Calculated properties

r2SCAN+rVV10 run on SiTe (space group P-3m1) finished: color coordinate L* = 81, color coordinate a* = -4, b* coordinate in CIELAB colour space = 10, C*ab = 11
r2SCAN+rVV10 run on BaPtSr (space group P3m1) finished: color coordinate L* = 68, color coordinate a* = 7, b* coordinate in CIELAB colour space = 22, C*ab = 23
DFT-r2SCAN run on ScY4 (space group I4/mmm) finished: color coordinate L* = 76, color coordinate a* = -2, b* coordinate in CIELAB colour space = 3, C*ab = 4
DFT-r2SCAN run on CaRh3Si2 (space group P6/mmm) finished: color coordinate L* = 84, color coordinate a* = -6, b* coordinate in CIELAB colour space = 10, C*ab = 12
DFT-r2SCAN run on IrRh2Ti3 (space group P4/mmm) finished: color coordinate L* = 77, color coordinate a* = 2, b* coordinate in CIELAB colour space = 0.00, C*ab = 2
DFT-r2SCAN run on Al2Pd3Sc (space group P4/mmm) finished: color coordinate L* = 77, color coordinate a* = 5, b* coordinate in CIELAB colour space = 22, C*ab = 23
DFT-r2SCAN run on AlAu4Ba (space group C2/m) finished: color coordinate L* = 81, color coordinate a* = -1, b* coordinate in CIELAB colour space = 3, C*ab = 3
DFT-r2SCAN run on AlSc2Y (space group P4/mmm) finished: color coordinate L* = 79, color coordinate a* = 2, b* coordinate in CIELAB colour space = 11, C*ab = 11
DFT-r2SCAN run on PdRuScSn (space group F-43m) finished: color coordinate L* = 72, color coordinate a* = 0.00, b* coordinate in CIELAB colour space = 0.00, C*ab = 0.00
DFT-r2SCAN run on AgAu9Pt2 (space group P4/mmm) finished: color coordinate L* = 81, color coordinate a* = 1, b* coordinate in CIELAB colour space = 2, C*ab = 2
DFT-r2SCAN run on Ag2Ba2In3 (space group C2/m) finished: color coordinate L* = 79, color coordinate a* = 1, b* coordinate in CIELAB colour space = 3, C*ab = 3
DFT-r2SCAN run on PS2SbY4 (space group P2/m) finished: color coordinate L* = 55, color coordinate a* = -1, b* coordinate in CIELAB colour space = -7, C*ab = 7
DFT-r2SCAN run on Pd9AlSn2 (space group P4/mmm) finished: color coordinate L* = 85, color coordinate a* = -1, b* coordinate in CIELAB colour space = 2, C*ab = 3
DFT-r2SCAN run on AlHfRu2 (space group P4/mmm) finished: color coordinate L* = 73, color coordinate a* = -2, b* coordinate in CIELAB colour space = -4, C*ab = 4
DFT-r2SCAN run on LiNb4O6 (space group Pmmm) finished: color coordinate L* = 70, color coordinate a* = 1, b* coordinate in CIELAB colour space = 4, C*ab = 4
DFT-r2SCAN run on CuLaRh (space group Imma) finished: color coordinate L* = 78, color coordinate a* = -1, b* coordinate in CIELAB colour space = -2, C*ab = 2
DFT-r2SCAN run on CNiRu2Sc (space group P4/mmm) finished: color coordinate L* = 76, color coordinate a* = 2, b* coordinate in CIELAB colour space = 1, C*ab = 2
DFT-r2SCAN run on GaPd2Sr2 (space group Immm) finished: color coordinate L* = 79, color coordinate a* = -4, b* coordinate in CIELAB colour space = 11, C*ab = 12
DFT-r2SCAN run on In2NiSr (space group Cmcm) finished: color coordinate L* = 82, color coordinate a* = 0.00, b* coordinate in CIELAB colour space = 5, C*ab = 5
DFT-r2SCAN run on SiTa2V3 (space group R-3m) finished: color coordinate L* = 81, color coordinate a* = -3, b* coordinate in CIELAB colour space = 3, C*ab = 5
DFT-r2SCAN run on As2Ir2Sr (space group I4/mmm) finished: color coordinate L* = 69, color coordinate a* = 5, b* coordinate in CIELAB colour space = 3, C*ab = 6
DFT-r2SCAN run on Rh2Si2U (space group I4/mmm) finished: color coordinate L* = 78, color coordinate a* = 0.00, b* coordinate in CIELAB colour space = 7, C*ab = 7
DFT-r2SCAN run on LaTaCo (space group P4/nmm) finished: color coordinate L* = 77, color coordinate a* = 2, b* coordinate in CIELAB colour space = -5, C*ab = 6
DFT-r2SCAN run on Ga4In3Sn2 (space group P-1) finished: color coordinate L* = 92, color coordinate a* = 0.00, b* coordinate in CIELAB colour space = -1, C*ab = 1